Calculated properties

Nb2O2F3 [C2/c] was studied in r2SCAN, where its mean phonon frequency (Nb) equals 258 cm-1, its mean phonon frequency (O) equals 436 cm-1 and its mean phonon frequency (F) equals 290 cm-1.
GaAl2As3 [Cc] was studied in r2SCAN, where its mean phonon frequency (Ga) equals 174 cm-1, its mean phonon frequency (Al) equals 304 cm-1 and its mean phonon frequency (As) equals 180 cm-1.
ZrSiTe [P4/nmm, no. 129] was studied in r²SCAN+rVV10, where its mean phonon frequency (Zr) equals 182 cm-1, its mean phonon frequency (Si) equals 272 cm-1 and its mean phonon frequency (Te) equals 120 cm-1.